Calculated properties

Within DFT-r2SCAN, Ti10Sn7 in P-31m is found to have a calculated band gap of 0.0 eV.